First-principles data

[DFT-r2SCAN] ZnAu6Hf2 (C2/m): real part of the relative permittivity at 633 nm = 2.8, ε″(633 nm) = 18
[r2SCAN+U+rVV10] N2H8VOF4(010) (Pna21), outermost layer H, subsurface H (out of NH2), NH (out of NH2) and F: local magnetic moment of the topmost V atoms = 0.73 μB
[vdW-DF-cx] HgCs4P2 (R-3m): formation energy = -0.56 eV/atom
[DFT-PBEsol] Cu4NaSb (F-43m): volume per atom = 14.6 Å³/atom
[r2SCAN+rVV10] AcHAt2 (R3m): me* in the ab plane = 0.46 m₀, electron effective mass along [001] = 0.83 m₀
[DFT-r2SCAN] In3AgTi12 (P4/mmm): saturation magnetization = 0.69 T, degree of spin polarisation at the Fermi energy = 44 %
[Boltzmann equation in the hybrid HSE06] BeZnTe2 (P-4m2), temperature: 300: orientation-averaged phonon thermal conductivity at room temperature calculated with the HSE06 hybrid functional = 20.4 W m⁻¹ K⁻¹, HSE06-BTE phonon thermal conductivity at room temperature, minimised over all directions = 18.01 W m⁻¹ K⁻¹, ratio of κL along the most conductive direction to that along the least conductive at room temperature (Boltzmann transport, HSE06) = 1.20, HSE06 mean relative line width of the phonon modes at room temperature from the Peierls-Boltzmann equation = 0.50 %, fractional contribution of the wave-like channel to κph at room temperature (BTE, HSE06 force constants) = 0.20 %
[DFT-PBEsol] Bi2CdEu2 (Cmc21): lowest q = 0 optical phonon frequency ν_opt (minus sign if imaginary) = 32.47 cm⁻¹
[DFT-HSE06] Ga2CdPo4 (I-4): calculated minimum direct band gap = 0.73 eV, calculated E_gap with SO coupling = 0.00 eV
[r2SCAN+rVV10] Ga4MnHgSe8 (C2): energy above hull (E_hull) = 0.0 meV/atom, cohesive energy Ec = 3.39 eV/atom, mass density = 5.52 g cm⁻³, spin-orbit-corrected formation energy per atom = -0.684 eV/atom
[DFT-HSE06] selenium replacing silicon at the interface between NiSi2(001) and Si(001), 1.69×10¹⁴ atoms/cm² (remark: a lone dopant may differ; an idealized interface; the same calculation in r2SCAN failed its lab check): interface segregation energy E_seg with respect to bulk Si = -0.67 eV, interface segregation energy with respect to a bulk-like site in NiSi2 = -0.77 eV, partitioning energy (bulk NiSi2 minus bulk Si) = 0.10 eV, ΔSBH for electrons (doped − undoped) = -0.03 eV
[LDA (VWN)] Bi2ThLi2 (P-3m1): hole effective mass (harmonic mean over directions) = 0.275 m₀
[DFT-r2SCAN] NiRhPdGa (F-43m): net magnetization = 0.27 μB/atom
[DFT-r2SCAN] AuCu3Pd2 (P4/mmm): Vzz(Pd) = 0.04 ×10²¹ V/m²
[DFT-r2SCAN] GaPd6Fe2 (Fmmm): calculated band gap = 0.00 eV
[r2SCAN+rVV10] YTl5Te4 (C2/m): nearest-neighbour Y–Te distance = 3.06 Å, nearest-neighbour Tl–Te distance = 3.17 Å, distance between nearest thallium atoms = 3.43 Å